Simulation summary

G0W0@r²SCAN gives Rb₃AsTeSeS₂ (Pnma, #62) (start: r²SCAN) a least direct gap by G0W0 from r2SCAN of 3.62 eV and an excess of the least direct gap over the band gap by G0W0 from r2SCAN of 0.02 eV.
G0W0@r²SCAN predicts that Al$_{2}$GeTe (I$\bar{4}$2d) has a least direct gap by G0W0 from r2SCAN of 1.88 eV and an excess of the least direct gap over the band gap by G0W0 from r2SCAN of 0.00 eV.
G0W0@r²SCAN predicts that monoclinic AlNbO$_{4}$ (C2/m) (start: r²SCAN) has a least direct gap by G0W0 from r2SCAN of 6.22 eV and an excess of the least direct gap over the band gap by G0W0 from r2SCAN of 0.22 eV.
G0W0@r²SCAN gives Ge$_{2}$Sb$_{2}$Se$_{5}$ (P$\bar{3}$m1) (start: r²SCAN) a least direct gap by G0W0 from r2SCAN of 0.51 eV and an excess of the least direct gap over the band gap by G0W0 from r2SCAN of 0.00 eV.